Simulation summary

* hafnium zirconium nickel germanide HfZr<sub>2</sub>Ni<sub>4</sub>Ge<sub>4</sub> (space group Immm), +1% uniaxial strain along [100]: optB88-vdW density of states within about 0.4 eV of the Fermi level 0.443 states/eV per atom
* NaMnP2O7 (space group P21): hybrid DFT (HSE06) calculated least direct gap 3.23 eV
* Ba3BeZr6Cl18 (space group R-3c): r2SCAN+rVV10 energy above hull 5 meV/atom, cohesive energy 4.80 eV/atom, density 3.77 g/cm³
* AuSn (10-11)/BaPd (010) junction: r2SCAN+rVV10 work of separation 1.73 J/m², shortest distance across 2.66 Å, contact potential 2.42 eV
* Ba2ScAsO6 (space group Fm-3m): DFT (PBEsol) density 6.44 g/cm³
* sodium tetrafluoroaluminate (NaAlF<sub>4</sub>) (space group Cmcm): DFT (r2SCAN) quadrupole coupling size (Al) 3.39 MHz, highest NQR line (Al) 1.01 MHz
* Cu<sub>2</sub>O (110)/InP (110) junction: r2SCAN+rVV10 shortest distance across 2.21 Å
* MgAl2Se2S2 (space group P-4): DFT (r2SCAN) volume 23.7 Å³ per atom
* Cr-Co-Ru compound Cr<sub>2</sub>CoRu (space group Pmmm): r2SCAN + SOC orbital moments (spins along c, Co) 0.065 μB, orbital moments (spins along a, Co) 0.060 μB
* Ba-Pt-Cu-Al compound BaPtCuAl (space group R3m): DFT (r2SCAN) states at Fermi level with spin-orbit coupling 0.54 per eV per atom
* Pt<sub>3</sub>VSe<sub>2</sub>Te<sub>6</sub> (space group P3m1): r2SCAN+rVV10 density 8.710 g/cm³, mean distance to the nearest neighbour 2.679 Å, lattice constant a 3.767 Å, lattice constant c 24.20 Å, mean distance from the V site to its 6 nearest neighbours 2.737 Å
* HgAsP (space group P1): r2SCAN shifted to the HSE06 gap calculated onset above band gap 0.32 eV, onset of direct absorption at 10 per μm 1.33 eV, direct absorption at 589 nm 53 per μm, efficiency of an ideal solar cell 0.5 μm thick by direct absorption 11.2 %
* Na<sub>3</sub>Cu(NO<sub>3</sub>)(P<sub>2</sub>O<sub>7</sub>)·3H<sub>2</sub>O (space group P2<sub>1</sub>/m): r2SCAN+U magnetic moment 0.00 μB per atom
* Tl<sub>2</sub>HfBr<sub>2</sub>Cl<sub>4</sub> (space group C2/m): r2SCAN+rVV10 energy above hull 2 meV/atom, cohesive energy 3.85 eV/atom, density 5.75 g/cm³, formation energy with spin-orbit coupling -1.632 eV/atom
* ordered NbSe<sub>0.5</sub>S<sub>1.5</sub> (space group P3m1): r2SCAN+rVV10 shear modulus 30.1 GPa, Young's modulus 75.3 GPa, Poisson ratio 0.25, density 4.94 g/cm³, hydrostatic bulk modulus 37.3 GPa, universal anisotropy index 4.1
* mercury cadmium selenide HgCd<sub>2</sub>Se<sub>3</sub> (space group Cc), fluorine-for-selenium substitution, site 4a at 0.37 0.42 0.12: r2SCAN+rVV10 with HSE06 band edges transition level above valence band (+1/0) 0.93 eV, transition level below conduction band (+1/0) 0.01 eV
* Co-Pt-Au-Cu compound Co<sub>2</sub>Pt<sub>4</sub>AuCu (space group P4mm), +3% biaxial strain in the (110) plane, other dimensions held: PET-OMat-S (machine-learned potential) energy relative to the unstrained cell 29.40 meV/atom, mean in-plane stress, positive in tension 10.18 GPa
* MgNiAs<sub>2</sub>O<sub>7</sub> (space group P2<sub>1</sub>/c): r2SCAN+U magnetic moment 0.00 μB per atom
* strontium bismuth copper oxide Sr<sub>2</sub>BiCu<sub>3</sub>O<sub>6</sub> (space group P4/mmm): hybrid DFT (HSE06) calculated least direct gap 2.58 eV, calculated band gap with spin-orbit coupling 2.26 eV
* Ga0.1In0.9TaO4 (space group P2/c), random alloy: hybrid DFT (HSE06) gaps to the conduction edge at other points (near k = (0.29, 0.49, 0.35)) 5.54 eV, gaps to the conduction edge at other points (zone-boundary point k = (0, 0.5, 0)) 5.61 eV, gaps to the conduction edge at other points (Γ) 5.70 eV
* In<sub>x</sub>Al<sub>1−x</sub>As (x = 0.3125)/In<sub>0.5625</sub>Ga<sub>0.4375</sub>As<sub>0.8125</sub>P<sub>0.1875</sub> heterostructure on InP(001): HSE06 + SOC electron barrier from the first layer into the second -0.715 eV, hole barrier from the first layer into the second -0.228 eV, calculated first layer's gap 1.709 eV, calculated second layer's gap 0.766 eV
* Sc8CSe4S3 (space group R-3m): DFT (r2SCAN) interband ε2 (0.5 eV) 41, interband ε2 (0.75 eV) 28, interband ε2 (1 eV) 17, interband ε2 (1.25 eV) 13, interband ε2 (1.5 eV) 10, interband ε2 (2 eV) 4.9
* Zr4NiGa3 (space group Pmm2): DFT (r2SCAN) field gradient Vzz (Ni) -1.66 ×10²¹ V/m², field gradient's asymmetry (Ni) 0.49, quadrupole coupling size (Ni) 6.51 MHz, highest NQR line (Ni) 3.38 MHz
* Bi2OSe2 (space group Cmc21), electrons: r2SCAN + SOC (remark: The undoped crystal's own electrons and holes change the coefficient by 10 μV/K or more up to 10¹⁸ per cm³ at 900 K, and the second set's often at heavier doping and lower temperature too. Those values hang on the gap, and on giving electrons and holes the same relaxation time. r2SCAN usually makes a gap too narrow. HSE06 gives these bands a gap of 0.79 eV) Seebeck coefficient at 600 K (doping 1e+18 per cm³) -409 μV/K, Seebeck coefficient at 600 K (doping 1e+19 per cm³) -225 μV/K, Seebeck coefficient at 600 K (doping 1e+20 per cm³) -92 μV/K
* Sr<sub>4</sub>AsPBr<sub>2</sub> (space group P2/m): r2SCAN+rVV10 shifted to the HSE06 gap refractive index at long wavelengths 2.29, electronic permittivity 5.23, refractive index at 589 nm 2.60, birefringence at long wavelengths 0.022, birefringence at 589 nm 0.154, onset of direct absorption at 1 per μm 2.27 eV
* Ni-Pt-Zn compound NiPt<sub>3</sub>Zn<sub>2</sub> (space group P4/mmm): DFT (r2SCAN) mean Bader basin volume (Ni) 9.8 Å³, mean Bader basin volume (Pt) 17.8 Å³, mean Bader basin volume (Zn) 9.9 Å³
* Y-Co-Ga compound Y<sub>4</sub>CoGa<sub>12</sub> (space group Im-3m): DFT (r2SCAN) electrons per atom (filled shells, Ga 4p) 2.0, band centre from the Fermi level (filled shells, Ga 4p) -3.27 eV
* Sc-Zr-Fe-Co compound ScZrFeCo (space group P4mm): DFT (r2SCAN) mean Bader basin volume (Sc) 11.0 Å³, mean Bader basin volume (Zr) 14.2 Å³, mean Bader basin volume (Fe) 19.1 Å³, mean Bader basin volume (Co) 19.5 Å³
* lutetium bismuth oxide Lu<sub>2</sub>BiO<sub>2</sub> (space group I4/mmm), (1 0 1) surface plane, 10.9 Å film: r2SCAN+D3(BJ)-ATM (remark: doubtful) work function 2.55 eV
* FrLiSO3·2H2O (space group Cm): DFT (r2SCAN) hole mass (along c) 1.9 m_e, hole mass (normal to the bc plane) 30 m_e
* ScCo2CP (space group Cmcm): DFT (r2SCAN) mean Bader basin volume (Sc) 9.7 Å³, mean Bader basin volume (Co) 10.5 Å³, mean Bader basin volume (C) 11.9 Å³, mean Bader basin volume (P) 15.1 Å³
* rock-salt PbSe (space group Fm-3m): SCAN elastic constant C33 131 GPa, elastic constant C44 18.1 GPa, elastic constant C66 18.1 GPa; vs measured: C44 15.9 GPa (rock salt, 298 K)